r2SCAN+rVV10 predicts that melt-quenched amorphous B2O3-GeO2-SiO2 (36.6 mol% SiO2 and 22 mol% B2O3, balance GeO2) (remark: a learned potential made the glass) has a density of 2.65 g/cm³.